{"formula": "hexagonal CmHBr₂", "sg": "P6₃/mmc", "case": "temperature: 300 K", "xc": "r²SCAN+rVV10", "median mean free path of heat carriers [nm]": 42, "median v_g of heat-carrying phonons [km s⁻¹]": 2.0, "median lifetime of heat-carrying phonons [ps]": 18}
{"formula": "hexagonal Ti₂TaGaC₂", "sg": "P6₃/mmc", "xc": "r2SCAN meta-GGA", "volume [A^3/atom]": 12.8}
{"formula": "cubic ScZrRuFe", "sg": "F4̄3m", "case": "-2.25% biaxial strain in (001), no Poisson relaxation", "xc": "PET-OMat-S (machine-learned potential)", "remark": "without LO-TO splitting", "top zone-centre optical mode [cm⁻¹]": 277}
{"formula": "rhombohedral Y₆WO₁₂", "sg": "R3̄", "case": "temperature: 300, mass of: W, mass: 88.9", "xc": "Boltzmann equation in the hybrid HSE06, with W's mass set to 88.9", "HSE06 Boltzmann-transport mean phonon thermal conductivity at 300 K with mass substitution on one element [W/(m·K)]": 4.01, "lattice thermal conductivity along the most conductive direction at 300 K from the Boltzmann transport equation (HSE06, atomic mass of one element changed) [W/(m·K)]": 4.76, "smallest principal value of the HSE06 BTE lattice thermal conductivity tensor at 300 K with the mass of one element artificially altered [W/(m·K)]": 3.63, "ratio of maximum to minimum directional lattice thermal conductivity at 300 K from the Boltzmann transport equation with HSE06 and a modified atomic mass for one element": 1.31, "mean lattice thermal conductivity κ_l at 300 K from HSE06 Boltzmann transport, with all elements monoisotopic and one assigned a different mass [W/(m·K)]": 4.01, "average phonon linewidth-to-frequency ratio at 300 K from the HSE06 Boltzmann transport equation with the mass of one element altered [%]": 2.60}
{"formula": "Pt5P2", "sg": "C2/c", "case": "(001) surface, 7.3 Å film", "xc": "r2SCAN meta-GGA", "average nearest-neighbor distance [Å]": 2.260, "slab thickness d between the centres of the outermost atoms [Å]": 5.827, "minimum distance between any two atoms [Å]": 2.202}
{"formula": "cubic Mg₆CoO₈", "sg": "Fm3̄m", "xc": "r²SCAN+U", "bulk/shear modulus ratio": 1.35, "speed of longitudinal sound waves [km s⁻¹]": 8.95, "transverse speed of sound [km s⁻¹]": 5.46, "mean sound velocity v_m [km s⁻¹]": 6.03, "Debye temperature (Θ_D) [K]": 843, "minimum lattice thermal conductivity [W/(m·K)]": 2.4}
{"formula": "Ca2La2CuTi3O12", "sg": "P4/mmm", "xc": "HSE06 hybrid DFT", "highest Cu on-site moment magnitude within atom-centered spheres [μB]": 0.68}
{"formula": "hexagonal TaPtCu", "sg": "P6̄m2", "xc": "HSE06 hybrid DFT", "bulk modulus K [GPa]": 234}
{"formula": "tetragonal BaCaAg", "sg": "I4mm", "xc": "r2SCAN meta-GGA", "Ca quadrupolar coupling constant C_Q (absolute value) [MHz]": 1.07, "highest zero-field quadrupole resonance frequency of the Ca nuclei [MHz]": 0.228, "electric field gradient V_zz at Ag [×10²¹ V/m²]": 1.32, "EFG asymmetry parameter η at the Ag site": 0.00}
{"formula": "trigonal LiSrRhF₆", "sg": "P312", "xc": "DFT (PBEsol)", "remark": "doubtful", "average electron effective mass [m₀]": 5.87}
{"formula": "tetragonal Cu₃SiSe₄", "sg": "I4̄2m", "xc": "r2SCAN meta-GGA", "electronic density of states at the Fermi level N(E_F) [per eV per atom]": 0.69}
{"formula": "tetragonal Cs₂NaRuOF₅", "sg": "I4mm", "xc": "r2SCAN meta-GGA", "m_e* in the ab plane [m₀]": 40, "m_e*[001] [m₀]": 22}
{"formula": "InAs/Al₀.₈₇₅Ga₀.₁₂₅Sb heterojunction grown on Al₀.₈₇₅Ga₀.₁₂₅Sb(001)", "xc": "HSE06 with spin–orbit coupling", "ΔE_c (Al₀.₈₇₅Ga₀.₁₂₅Sb relative to InAs) [eV]": 1.439, "ΔE_v (InAs relative to Al₀.₈₇₅Ga₀.₁₂₅Sb) [eV]": -0.157, "calculated band gap E_g of InAs [eV]": 0.187, "calculated band gap E_g of Al₀.₈₇₅Ga₀.₁₂₅Sb [eV]": 1.470}
{"formula": "orthorhombic Ag₃AsS₄", "sg": "Pmn2₁", "case": "Br incorporated on the S sublattice (Br_S) (site 1 of 3), 1/16 substitution", "xc": "GAM", "net spin magnetic moment per cell [μB]": 1, "maximum local spin moment [μB]": 0.159}
{"formula": "monoclinic W₅Mo", "sg": "C2/m", "xc": "r2SCAN meta-GGA", "absorption cross section per particle volume (C_abs/V) for a small sphere immersed in water, 400 to 700 nm [μm²/μm³]": 10, "absorption cross section per particle volume (C_abs/V) for a small sphere immersed in water, 700 to 1350 nm [μm²/μm³]": 5.5}
{"formula": "tetragonal Ti₂CrRh", "sg": "P4/mmm", "xc": "r2SCAN meta-GGA", "average Bader volume of Ti [Å³]": 10.2, "average Bader volume of Cr [Å³]": 15.8, "average Bader volume of Rh [Å³]": 21.4}
{"formula": "tetragonal ScZrSb", "sg": "I4/mmm", "xc": "r2SCAN meta-GGA", "heat of formation [eV/atom]": -0.84}
{"formula": "monoclinic Ca₂Co₂SnSi", "sg": "P2₁/m", "case": "2/2 superlattice", "xc": "DFT (PBEsol)", "volumetric mass density [g/cm3]": 4.865, "average nearest-neighbor distance [Å]": 2.527, "lattice parameter along the a axis [Å]": 7.133, "b-axis lattice constant [Å]": 4.033, "cell parameter along the c axis [Å]": 8.181, "lattice angle β of the conventional cell [deg]": 90.13}
{"formula": "ScPuO4", "sg": "R-3m", "xc": "r2SCAN meta-GGA", "heat of formation [eV/atom]": -3.38}
{"formula": "rhombohedral Mo₂O₃", "sg": "R3̄c", "xc": "r²SCANh", "calculated electronic band gap [eV]": 0.19}
{"formula": "ScZnInGa", "sg": "Pmmm", "xc": "r2SCAN meta-GGA", "intraband plasma frequency [eV]": 5.62, "rms electron group velocity at E_F [×10⁵ m/s]": 8.70, "bulk resistivity × electron mean free path [×10⁻¹⁶ Ω m²]": 14.3, "ħω_p,min [eV]": 5.37, "plasma frequency along the direction where it is highest [eV]": 5.80, "ρλ along the most favorable axis [×10⁻¹⁶ Ω m²]": 13.8}
{"formula": "monoclinic V(NH₃)₃F₃", "sg": "P2₁/c", "xc": "r²SCAN+U+rVV10", "magnetic moment per atom [μB per atom]": 0.12}
{"formula": "tetragonal RbBa₄Sb₃O", "sg": "I4/mcm", "case": "free holes", "xc": "HSE06 with spin–orbit coupling", "S at carrier concentration 1e+18 cm⁻³ and T = 900 K [uV/K]": 702, "S at carrier concentration 1e+19 cm⁻³ and T = 900 K [uV/K]": 514, "S at carrier concentration 1e+20 cm⁻³ and T = 900 K [uV/K]": 316, "S at carrier concentration 1e+21 cm⁻³ and T = 900 K [uV/K]": 121}
{"formula": "CsPaPt2Sb2", "sg": "P-3m1", "xc": "r²SCAN+rVV10", "Pa-6d N(E_F) per eV per Pa atom": 0.82, "Pa-5f N(E_F) per eV per Pa atom": 1.08, "Pt-5d N(E_F) per eV per Pt atom": 0.19, "Sb-5s N(E_F) per eV per Sb atom": 0.004, "Sb-5p N(E_F) per eV per Sb atom": 0.34}